Computed values

GGA-PBEsol run on orthorhombic Cu4TiTe2S2 (Fmm2) finished: unit-cell volume (Z = 4) = 708.3 Å³
r²SCAN run on triclinic Na3CaBiO5 (P-1) finished: unit-cell volume = 264.4 Å³, number of formula units Z = 2
PET-OMAD-S+D3(BJ) (machine-learned potential) run on RbCdBr3 (P63mc) finished: cell volume V = 304.1 Å³, number of formula units Z = 2
r²SCAN+rVV10 run on hexagonal K6ReP4 (P63mc) finished: unit cell volume = 680.0 Å³, number of atoms in the cell = 22